First-principles data

Zn₂HfO₄ (C2/m) / r2SCAN / cell volume (Z = 2) 177.2 Å³ / volume per atom 12.66 Å³
NiTaF₆ (Fm3̄m) / r2SCAN / cell volume 514.2 Å³ / number of formula units Z 4 / volume per atom 16.07 Å³
MoPt3Pd3 (P63/m) / EAM (force field) / cell volume (Z = 2) 212.4 Å³
Sc₄Co (I4/m) / PBEsol / cell volume 200.4 Å³ / number of atoms in the cell 10
Cs₃Sn₂I₇ (I4/mmm) / PBE0 / cell volume (Z = 2) 1230 Å³ / volume per atom 51.24 Å³
HfZr₄N₅ (I4/m) / PBE / cell volume (20 atoms) 240.9 Å³
Ti5PdSb2 (I4/mcm) / r2SCAN / cell volume (32 atoms) 568.7 Å³
CoPdBeAl (P4mm) / r2SCAN / cell volume (Z = 1) 45.44 Å³ / volume per atom 11.36 Å³
GaAlAsSb (P3m1) / PET-OMat-S (machine-learned potential) / cell volume 106.8 Å³ / number of formula units Z 1
NaBa₄Sb₃O₁₂ (Im3̄m) / PBE / cell volume (Z = 2) 592.0 Å³ / volume per atom 14.80 Å³
HfZr2MoO8 (P-4m2) / PBE / cell volume 131.9 Å³ / number of atoms in the cell 12 / volume per atom 10.99 Å³
Rh₃Ir (Pm3̄m) / TPSS / cell volume 55.53 Å³ / number of atoms in the cell 4
Sn3Ge3Si4 (Imm2) / GFN1-xTB (tight binding) / cell volume 510.9 Å³ / number of formula units Z 2
CeCo₂P₂ (I4/mmm) / PBEsol (remark: doubtful) / cell volume (10 atoms) 138.4 Å³
Co₄PtNi (P6̄m2) / r2SCAN / cell volume (Z = 1) 70.34 Å³ / volume per atom 11.72 Å³
InGa₆As₇ (R3m) / r2SCAN / cell volume (hexagonal axes) 989.2 Å³ / number of atoms in the cell 42
Ga₂NP (P6̄m2) / PBE+D3(BJ) / cell volume 69.20 Å³ / number of formula units Z 1
GaAlPAs (Cm) / PET-OMAD-S+D3(BJ) (machine-learned potential) / cell volume 167.4 Å³ / number of formula units Z 2
Y₃Ni₃Al₈ (C2/m) / r2SCAN / cell volume (28 atoms) 482.7 Å³
Sc₂WN₄ (P2₁/c) / r2SCAN / cell volume (Z = 8) 623.8 Å³
Al₂Ge₂O₇ (C2/m) / HSE06 / cell volume (Z = 2) 234.6 Å³
Rb₂TiSb₂Se₆ (C2/m) / r2SCAN+rVV10 / cell volume 665.3 Å³ / number of atoms in the cell 22
strontium zirconate (Imma) / PBE / cell volume 282.5 Å³ / number of formula units Z 4 / volume per atom 14.12 Å³
Sn₂WMoSe₈ (P3m1) / rVV10 / cell volume 285.8 Å³ / number of atoms in the cell 12